DFT results

Crystal & Symmetry & Theory & Result \\
\hline
AcLa₂Po₃ & Immm, #71 & DFT (r2SCAN) & cell volume 455.2 Å³; number of atoms in the cell 12 \\
AlAgO₂ & Pna2₁, #33 & hybrid DFT (HSE06) & volume of the unit cell 205.5 Å³; number of atoms in the cell 16 \\
AuAgCs₃Cl₂Br₃ & I4mm, #107 & DFT (r2SCAN) & unit cell volume (Z = 2) 748.8 Å³ \\
NaOsOBr4 & C2/m & rev-vdW-DF2 & volume of the conventional unit cell (Z = 2) 333.5 Å³ \\
TaTlCsSI₅ & Imm2, #44 & DFT (LDA) & cell volume (18 atoms) 637.5 Å³ \\
AlPO₄ & P2₁, #4 & DFT (LDA) & cell volume V 161.4 Å³; number of atoms in the cell 12 \\
Ga₂Ca₃S₆ & R-3m, #166 & r2SCAN+rVV10 & unit cell volume (hexagonal axes) 744.5 Å³; number of formula units Z 3; volume per atom 22.56 Å³ \\
ordered Mg₀.₅Zn₀.₅In₂O₄ & R3m, #160 & r2SCAN+D3(BJ)-ATM & unit cell volume (hexagonal axes) 526.1 Å³; number of atoms in the cell 42 \\